First-principles data

When KVOF<sub>4</sub> (P2<sub>1</sub>/c) is calculated with r²SCAN, the gap slope with pressure is -51.8 meV/GPa, the calculated gap slope with log volume is 1.06 eV, the calculated least direct gap slope with log volume is 1.08 eV and the hydrostatic bulk modulus is 20.5 GPa.

When C<sub>12</sub>H<sub>7</sub>CuN<sub>6</sub>O<sub>2</sub> (P2<sub>1</sub>) is calculated with r2SCAN+rVV10, the gap slope with pressure is -82.8 meV/GPa, the calculated gap slope with log volume is 1.32 eV and the hydrostatic bulk modulus is 15.9 GPa.

When C12H9GdN2O8 (Cc) is calculated with r2SCAN+rVV10, the gap slope with pressure is -25.2 meV/GPa, the calculated gap slope with log volume is 0.64 eV, the calculated least direct gap slope with log volume is 0.64 eV, the log moment slope with log volume is 0.00 and the hydrostatic bulk modulus is 25.2 GPa.

We ran r2SCAN+U on hexagonal LuFeO<sub>3</sub> (P6<sub>3</sub>cm) and found that its gap slope with pressure is -2.1 meV/GPa, its calculated gap slope with log volume is 0.37 eV, its calculated least direct gap slope with log volume is 0.45 eV, its log moment slope with log volume is 0.09 and its hydrostatic bulk modulus is 178 GPa.

We ran r2SCAN+rVV10 on Tl2BaTe2 (R-3m) and found that its gap slope with pressure is -76.7 meV/GPa, its calculated gap slope with log volume is 1.90 eV, its calculated least direct gap slope with log volume is -0.66 eV and its hydrostatic bulk modulus is 24.8 GPa.

We ran r²SCAN on alpha-Na<sub>2</sub>MoO<sub>4</sub> and found that its gap slope with pressure is 15.6 meV/GPa, its calculated gap slope with log volume is -0.94 eV, its calculated least direct gap slope with log volume is -0.97 eV and its hydrostatic bulk modulus is 59.8 GPa.

When Ca<sub>3</sub>P<sub>3</sub>N<sub>7</sub> (P2/c) is calculated with r²SCAN, the gap slope with pressure is -0.8 meV/GPa, the calculated gap slope with log volume is 0.08 eV, the calculated least direct gap slope with log volume is -1.66 eV and the hydrostatic bulk modulus is 97.1 GPa.

We ran r²SCAN on SbO2F (Cc) and found that its gap slope with pressure is 64.5 meV/GPa, its calculated gap slope with log volume is -4.30 eV and its hydrostatic bulk modulus is 66.7 GPa.

When Li<sub>6</sub>TlIrO<sub>6</sub> (R-3m) is calculated with r²SCAN, the gap slope with pressure is -6.9 meV/GPa, the calculated gap slope with log volume is 0.71 eV, the calculated least direct gap slope with log volume is 0.83 eV, the log moment slope with log volume is 0.21 and the hydrostatic bulk modulus is 103 GPa.

When BaN (C2/m) is calculated with r2SCAN+rVV10, the gap slope with pressure is 108 meV/GPa, the calculated gap slope with log volume is -2.89 eV, the log moment slope with log volume is 0.02 and the hydrostatic bulk modulus is 26.7 GPa.

When NaCdIn2(PO4)3 (C2/c) is calculated with r²SCAN, the gap slope with pressure is 56.8 meV/GPa, the calculated gap slope with log volume is -5.04 eV and the hydrostatic bulk modulus is 88.7 GPa.

When Ga3AsS3 (Cm) is calculated with r²SCAN, the gap slope with pressure is 107 meV/GPa, the calculated gap slope with log volume is -4.73 eV and the hydrostatic bulk modulus is 44.2 GPa.

We ran r2SCAN+U on MnAlF<sub>5</sub> (Cmcm) and found that its gap slope with pressure is -11.8 meV/GPa, its calculated gap slope with log volume is 1.13 eV, its calculated least direct gap slope with log volume is 1.13 eV, its log moment slope with log volume is 0.03 and its hydrostatic bulk modulus is 95.6 GPa.

When AgHgVO<sub>4</sub> (C2) is calculated with r²SCAN, the gap slope with pressure is -15.7 meV/GPa, the calculated gap slope with log volume is 1.02 eV, the calculated least direct gap slope with log volume is -0.06 eV and the hydrostatic bulk modulus is 65.3 GPa.

We ran r²SCAN on BaAg<sub>2</sub>F<sub>4</sub> (I4<sub>1</sub>/a) and found that its gap slope with pressure is -56.9 meV/GPa, its calculated gap slope with log volume is 2.27 eV, its calculated least direct gap slope with log volume is 2.27 eV and its hydrostatic bulk modulus is 39.9 GPa.

We ran r²SCAN on InAsO<sub>3</sub> (R3m) and found that its gap slope with pressure is 121 meV/GPa, its calculated gap slope with log volume is -9.80 eV, its calculated least direct gap slope with log volume is -11.5 eV and its hydrostatic bulk modulus is 81.2 GPa.